First-principles data

When Al1 C1 N1 Si1 in Pca2_1, No. 29 is calculated with r²SCAN, the density is 3.24 g/cc, the formation energy ΔEcp relative to the most competing phases is 59 meV per atom and the E_coh is 6.07 eV per atom.
When Fe2 Gd2 I1 in P6_3/mmc, No. 194 is calculated with r²SCAN, the density is 7.42 g/cc.
When amorphous aluminum silicon yttrium lanthanum oxide (Si/(Al+Si+Y+La) = 0.2, Y/(Al+Si+Y+La) = 0.15, La/(Al+Si+Y+La) = 0.14) is calculated with r2SCAN+rVV10 (remark: a learned potential made the glass), the density is 3.90 g/cc.
We ran r2SCAN+rVV10 on Cu1 La1 Si1 Te4 in P-42m, No. 111 (treated as non-magnetic) and found that its density is 5.93 g/cc and its E_coh is 4.02 eV per atom.